Simulation summary

| crystal | space group | functional | remark | result |
|---|---|---|---|---|
| Ta4Zn5 | I4/mmm | DFT-r2SCAN | metallic, and in good metals electrons carry most of the heat | K/G 1.99; longitudinal sound velocity 4.52 km/s; vt 2.48 km/s; average sound speed v_avg 2.76 km/s; Debye temperature 327 K; minimum lattice thermal conductivity 0.83 W/(m K) |
| TiAuGa | F-43m, No. 216 | DFT-r2SCAN | - | Raman shift of the strongest line 229 1/cm; area % of the strongest Raman peak 69; Raman efficiency dS/dΩ of the most intense line 17000 ×10⁻⁹ per cm per sr; Raman scattering efficiency dS/dΩ summed over all modes 25000 ×10⁻⁹ per cm per sr; average high-frequency dielectric constant ε∞ 22.30 |